Calculated properties

Se6S (C2) by DFT-r2SCAN -> cell volume 1218 Å³, number of atoms in the cell 42
BiCrO3 (R-3c) by SCAN+rVV10 (remark: not the ground state) -> unit cell volume (hexagonal axes) 346.1 Å³, number of atoms in the cell 30